crystal  space group  theory  interband contribution to ε2 at 0.5 eV  interband contribution to ε2 at 0.75 eV  interband contribution to ε2 at 1 eV  interband contribution to ε2 at 1.25 eV  interband contribution to ε2 at 1.5 eV  interband contribution to ε2 at 2 eV
CaCuSi  P63/mmc  DFT (r2SCAN)  6.0  5.5  21  24  20  12
Y2TaPd9  P4/mmm, tetragonal  DFT (r2SCAN)  3.7  4.6  10  13  21  38